When N_C (site 4 of 7) in C7Hf4Zr3 (space group Cm, no. 8) (1 in 21) is calculated with HSE06, the density of states within about 0.4 eV of the Fermi level is 0.104 states/eV per atom.